Computed values

antiferroelectric NaCN (Pmmn), electrons
functional: HSE06 + spin-orbit coupling
maximum power factor per unit relaxation time (PF/τ) at 300 K: 32 ×10¹⁰ W/(m K² s)
maximum power factor per unit relaxation time (PF/τ) at 600 K: 65 ×10¹⁰ W/(m K² s)
maximum power factor per unit relaxation time (PF/τ) at 900 K: 86 ×10¹⁰ W/(m K² s)

F4Sr (C2/m), n-type carriers
functional: r2SCAN + spin-orbit coupling
remark: The electrons are so heavy that they may hop rather than move in bands, which the calculation assumes
maximum power factor per unit relaxation time (PF/τ) at 300 K: 28 ×10¹⁰ W/(m K² s)
maximum power factor per unit relaxation time (PF/τ) at 600 K: 21 ×10¹⁰ W/(m K² s)
maximum power factor per unit relaxation time (PF/τ) at 900 K: 16 ×10¹⁰ W/(m K² s)

Sr2PtO3 (Immm), holes
functional: r2SCAN + spin-orbit coupling
remark: The undoped crystal's own electrons and holes change the coefficient by 10 μV/K or more up to 10¹⁹ per cm³ at 600 K and up to 10²⁰ at 900 K, and the second set's often at heavier doping and lower temperature too. Those values, of which some even have their sign reversed, hang on the gap, and on giving electrons and holes the same relaxation time. r2SCAN usually makes a gap too narrow. HSE06 gives these bands a gap of 1.98 eV
maximum power factor per unit relaxation time (PF/τ) at 300 K: 37 ×10¹⁰ W/(m K² s)
maximum power factor per unit relaxation time (PF/τ) at 600 K: 54 ×10¹⁰ W/(m K² s)
maximum power factor per unit relaxation time (PF/τ) at 900 K: 63 ×10¹⁰ W/(m K² s)

TlBr (Cmcm), electrons
functional: r2SCAN + spin-orbit coupling
maximum power factor per unit relaxation time (PF/τ) at 300 K: 7.8 ×10¹⁰ W/(m K² s)
maximum power factor per unit relaxation time (PF/τ) at 600 K: 23 ×10¹⁰ W/(m K² s)
maximum power factor per unit relaxation time (PF/τ) at 900 K: 41 ×10¹⁰ W/(m K² s)